Simulation summary

orthorhombic Li₂GeSe₃ (space group No. 36) / HSE / computed band gap 2.51 eV
rhombohedral RaAgF₆ (space group No. 166) / r²SCAN / resistivity times mean free path along worst axis 54.4 ×10⁻¹⁶ Ω m² / spin polarisation of current 100 %
tetragonal CoPt₆Zn (space group No. 123) / r²SCAN / energy of formation -0.26 eV/atom
tetragonal SrRh₂P₂ (space group No. 139) / r2SCAN, with independent particles / film's extinction coefficient k at 365 nm 1.87 / film's refractive index n at 365 nm 2.39
orthorhombic Hf₂TiRh₃ (space group No. 71) / r²SCAN / mean Bader charge (Hf) 1.63 e / mean Bader charge (Ti) 1.49 e / mean Bader charge (Rh) -1.59 e
wurtzite beryllium monoxide (space group No. 186) / r²SCAN / band edge's slope at 300 K (conduction edge at a fixed lattice) -0.25 meV/K / band edge's zero point shift (conduction edge at a fixed lattice) -365 meV / band edge's shift at 300 K (conduction edge at a fixed lattice) -396 meV
monoclinic CsK₃Ag₂P₂ (space group No. 6) / r2SCAN+rVV10 / electron mass (along b) 0.22 m_e / electron mass (at 11° from [10−1]) 0.59 m_e / electron mass (at 8° from [101]) 0.73 m_e
hexagonal Na₂CO₃ (disodium carbonate) (space group No. 194) / r²SCAN / electron mass (in the ab plane) 0.64 m_e / electron mass (along c) 0.57 m_e